Simulation summary

When AgAsCaS4 (space group I-4) (ordered I-4 structure with 78% unlike-atom pairs) is calculated with SCAN (remark: doubtful: it includes the strain energy of another functional's geometry), the total energy with respect to the I-4 configuration with 100% unlike-atom pairs is -20.12 meV per atom.